Calculated properties

compound	symmetry	theory	remark	result
PbPtS3Se	C2/m	PBEsol	-	unit cell volume 581.6 Å³; number of atoms in the cell 24; volume per atom 24.23 Å³
Ir$_2$HgAl$_3$	P4/nmm	r²SCAN	-	unit cell volume 186.7 Å³; number of atoms in the cell 12
cementite (Fe3C)	Pnma	HSE06	-	unit cell volume (16 atoms) 162.9 Å³; volume per atom 10.18 Å³
HfMn	P-6m2	MACE-MPA-0 (machine-learned potential)	doubtful: it relaxed to a cell whose proportions differ from the given one's by over 8%	unit cell volume 33.01 Å³; number of atoms in the cell 2; volume per atom 16.50 Å³
Sr3NiCu2	C2/m	r²SCAN	-	unit cell volume (Z = 4) 730.3 Å³
Ca$_2$Ag$_4$Al$_3$	Cmce	r²SCAN	-	unit cell volume 724.7 Å³; number of formula units Z 4
Pd5CoGe3	Amm2	PBEsol	-	unit cell volume (Z = 2) 256.8 Å³; volume per atom 14.26 Å³
Rb2WF6	I4/mmm	r2SCAN+U	-	unit cell volume 329.0 Å³; number of atoms in the cell 18
Cs$_2$AuPBr$_6$	P4/mmm	PBEsol	-	unit cell volume 304.2 Å³; number of atoms in the cell 10
Na$_2$TeF$_6$	P312	PET-MAD-S 1.6+D3(BJ) (machine-learned potential)	-	unit cell volume 132.2 Å³; number of formula units Z 1; volume per atom 14.69 Å³
WIn2B2	Imm2	PBEsol	-	unit cell volume 154.1 Å³; number of formula units Z 2
Mg$_6$Bi$_2$N	Fm-3m	PBEsol	-	unit cell volume 730.3 Å³; number of formula units Z 4
ZnIn$_2$Sn	P4/mmm	r²SCAN	-	unit cell volume 95.36 Å³; number of formula units Z 1; volume per atom 23.84 Å³
LaCrSb$_3$	Pbcm	PBE	-	unit cell volume 519.0 Å³; number of formula units Z 4
baddeleyite-type TiO$_2$	P2$_1$/c	PBEsol	-	unit cell volume (12 atoms) 114.5 Å³
BaCu$_2$Ga$_5$	Immm	HSE06	-	unit cell volume (Z = 2) 305.0 Å³; volume per atom 19.06 Å³
LiAg$_2$CrO$_3$	P4$_2$/mnm	PBE+U	-	unit cell volume 387.5 Å³; number of formula units Z 4
VO$_2$F	Pna2$_1$	r2SCAN+rVV10	-	unit cell volume 188.2 Å³; number of atoms in the cell 16
hedenbergite (CaFeSi$_2$O$_6$)	-	revTPSS	-	unit cell volume 450.8 Å³; number of atoms in the cell 40
Cu$_2$Ag$_3$Au$_8$	P2/m	r²SCAN	-	unit cell volume (13 atoms) 220.6 Å³
MoGaAl	Cmcm	r²SCAN	-	unit cell volume (12 atoms) 180.0 Å³
AsSbSeTe$_2$	R3m	PBE+D3(BJ)	-	unit cell volume (hexagonal axes, 15 atoms) 412.3 Å³; volume per atom 27.48 Å³
RbK5P2	P3m1	HSE06	-	unit cell volume 289.6 Å³; number of formula units Z 1
Hg$_2$TeSe	P-4m2	PBEsol	-	unit cell volume 126.8 Å³; number of atoms in the cell 4; volume per atom 31.71 Å³
Pd$_5$ZnP	P4/mmm	HSE06	-	unit cell volume (Z = 1) 103.1 Å³
HgWO$_4$	I4$_1$/a	HSE06	-	unit cell volume (24 atoms) 317.8 Å³; volume per atom 13.24 Å³
KInCl$_2$	Fm-3m	r2SCAN+rVV10	-	unit cell volume 426.9 Å³; number of atoms in the cell 16
LaRh$_2$Ge$_2$	I4/mmm	LDA	-	unit cell volume (10 atoms) 179.3 Å³
Ta$_7$Ni	Pm-3	SevenNet-0 (machine-learned potential)	-	unit cell volume (8 atoms) 141.4 Å³
YRh2Sn	I4/mmm	PBEsol	-	unit cell volume 140.8 Å³; number of formula units Z 2
In$_6$GaP$_2$As$_5$	R3m	PBEsol	-	unit cell volume (hexagonal axes) 1118 Å³; number of formula units Z 3
RuNiGe	P4/nmm	PBEsol	-	unit cell volume (6 atoms) 77.01 Å³